Crystal & Space group & Method & Remark & Result \\
\hline
Pr₁₂Mn₅Bi intermetallic & Immm & PBE & - & volume of the unit cell 1052 Å³; number of atoms in the cell 36 \\
potassium strontium iodide (K₂SrI₄) & C2/m & MS1 & - & unit cell volume (14 atoms) 690.4 Å³; volume per atom 49.32 Å³ \\
strontium zinc aluminum silicide (Sr₄Zn₂AlSi₅) & P6̄m2 & r2SCAN & - & cell volume V (12 atoms) 287.8 Å³ \\
Fe2PdAl3 & P-3m1 & HISS & doubtful: a missing or small moment may come from starting with too little spin, or none & conventional cell volume 72.41 Å³; number of formula units Z 1 \\
Rh₂CoGa intermetallic & Fm3̄m & r2SCAN & - & conventional cell volume 209.6 Å³; number of formula units Z 4 \\
Al2Se5 & I4/m & HSE06 & - & volume of the conventional unit cell 351.9 Å³; number of atoms in the cell 14 \\
Sr₂Y₂Au₂Se₃S₃ & Pm & PET-OMAD-S (machine-learned potential) & - & cell volume V 291.1 Å³; number of formula units Z 1 \\
cesium mercury bromide (CsHg₂Br₅) & P2₁/m & PBE & - & volume of the conventional unit cell (16 atoms) 645.3 Å³ \\
Sc₄AsP₂Bi & P2/m & HSE06 & - & unit cell volume (Z = 1) 168.0 Å³; volume per atom 21.00 Å³ \\
In₄STe₅ & C2/m & PBEsol & - & unit cell volume 571.2 Å³; number of formula units Z 2 \\
potassium oxide (K₂O₂) & Immm & r2SCAN+rVV10 & - & volume of the conventional unit cell 148.2 Å³; number of formula units Z 2; volume per atom 18.53 Å³ \\
TiAgGa intermetallic & Amm2 & MS-B86bl & - & volume of the unit cell 97.80 Å³; number of formula units Z 2; volume per atom 16.30 Å³ \\